According to SCAN, Al2NAs [P-4m2] has a volume of the conventional unit cell (Z = 1) of 62.10 Å³.